First-principles data

- ordered Ba0.5Sr0.5TiO3 in Fm-3m: PBEsol volume of the conventional unit cell 490.2 Å³, number of atoms in the cell 40
- Zr6Co2Ni in Immm: r2SCAN volume of the conventional unit cell (Z = 4) 679.7 Å³
- ReGe in P213: PET-OMat-S (machine-learned potential) unit cell volume (8 atoms) 121.0 Å³, volume per atom 15.12 Å³
- germanium monosulfide in F-43m: optB88-vdW cell volume (8 atoms) 229.3 Å³
- Cs2CuAlCl6 in Fm-3m: PBEsol unit cell volume 951.6 Å³, number of atoms in the cell 40, volume per atom 23.79 Å³
- lanthanum orthoantimonate in Cmmm: r2SCAN cell volume V 178.5 Å³, number of formula units Z 2
- MnZnOTe in P3m1: CHGNet 0.3.0 (machine-learned potential) (remark: doubtful: it relaxed to a cell whose proportions differ from the given one's by over 8%) volume of the conventional unit cell (Z = 1) 82.25 Å³
- LaPoI in P21/c: r2SCAN unit cell volume (12 atoms) 507.7 Å³
- Sr5Nb4O15 in P-3m1: r2SCAN conventional cell volume (Z = 1) 319.9 Å³
- KInCl2F2 in Cmcm: r2SCAN unit cell volume (24 atoms) 558.2 Å³
- LaAu2Ga2 in I4/mmm: LDA volume of the unit cell (10 atoms) 199.8 Å³
- Au2SnCuIn2 in P-4m2: HSE06 unit cell volume (Z = 1) 133.8 Å³
- YGeSbTe4 in I-4m2: r2SCAN volume of the conventional unit cell 454.7 Å³, number of atoms in the cell 14, volume per atom 32.48 Å³
- Pd3Ag4 in Immm: r2SCAN unit cell volume (14 atoms) 226.5 Å³
- NbRuNiCu in Pmmm: optB88-vdW volume of the unit cell (4 atoms) 54.38 Å³
- AgCuAlInTe4 in I-4: HSE06 cell volume V 491.8 Å³, number of formula units Z 2
- RaPbSe2 in R-3m: r2SCANh unit cell volume (hexagonal axes, Z = 3) 413.9 Å³
- PbWO3 in Pm-3m: r2SCAN unit cell volume 64.07 Å³, number of formula units Z 1, volume per atom 12.81 Å³
- strontium manganese pyrophosphate in P21/c: r2SCAN+U volume of the unit cell (Z = 4) 579.9 Å³
- Ba3Sr3Ca in P63/m: PET-OMat-S (machine-learned potential) unit-cell volume (14 atoms) 791.7 Å³
- TiV3Ru4 in P4/mmm: HSEsol volume of the unit cell (Z = 1) 104.6 Å³
- YGaO3 in R-3: r2SCAN cell volume (hexagonal axes, 30 atoms) 357.6 Å³, volume per atom 11.92 Å³
- Sb2OS2 in P21/c: r2SCAN+D4 volume of the unit cell 443.6 Å³, number of formula units Z 4
- T2-MgAl2C2 in P-3m1: LDA cell volume (5 atoms) 55.54 Å³
- TlFe2S3 in Cmcm: r2SCAN unit cell volume 545.8 Å³, number of formula units Z 4
- BeCu2SnSeS3 in P1: PBEsol conventional cell volume 149.6 Å³, number of formula units Z 1, volume per atom 18.70 Å³
- Zr2CrMnCo2 in Cmcm: SevenNet-l3i5 (machine-learned potential) unit cell volume (Z = 4) 343.2 Å³
- Ti2NbCr3Si3 in Amm2: r2SCAN unit cell volume (18 atoms) 258.5 Å³
- Ta3Nb2Au in P4/mmm: AM05 volume of the conventional unit cell (Z = 1) 104.7 Å³, volume per atom 17.45 Å³
- LiHg2GaTe4 in I-4: r2SCAN cell volume 519.2 Å³, number of formula units Z 2
- BaPt2S3 in P41212: r2SCAN cell volume V 575.3 Å³, number of formula units Z 4, volume per atom 23.97 Å³
- BaCd in Cmcm: r2SCAN+rVV10 unit cell volume 312.2 Å³, number of formula units Z 4